Calculated properties

Calculations on Sn7SiC4 (P3m1) with DFT (r2SCAN) yield a unit cell volume (12 atoms) of 262.2 Å³.
Calculations on yttrium aluminum indium oxide (Y2AlInO6) (Cm) with hybrid DFT (HSE06) yield a cell volume V of 762.4 Å³ and a number of formula units Z of 6.
Calculations on CdBeSeTe (P3m1) with MACE-MPA-0 (machine-learned potential) yield a unit cell volume (8 atoms) of 209.1 Å³.
Calculations on GeSb2Te4 (GST-124) (C2/m) with DFT (PBE) yield a volume of the conventional unit cell (Z = 2) of 425.3 Å³.
Calculations on lead lanthanum selenide (Pb3LaSe4) (Cmmm) with DFT (PBEsol) yield a unit cell volume of 460.4 Å³ and a number of atoms in the cell of 16.
Calculations on titanium niobium silicide (TiNbSi4) (F222) with SevenNet-l3i5 (machine-learned potential) yield a cell volume V of 347.9 Å³ and a number of formula units Z of 4.
With LAK, we obtain for cesium erbium zinc selenide (CsErZnSe3) (Cmcm) a volume of the conventional unit cell of 741.1 Å³ and a number of formula units Z of 4.
Calculations on manganese aluminum silicide (MnAlSi) (P4/nmm) with DFT (PBEsol) yield a unit cell volume (6 atoms) of 81.89 Å³ and a volume per atom of 13.65 Å³.